Computed values

Crystal, Symmetry, Method, Result
Nb3V, Cmcm, PBEsol, unit cell volume 262.3 Å³; number of atoms in the cell 16
Cr3B4, Immm, r2SCAN+D4, unit cell volume (14 atoms) 111.4 Å³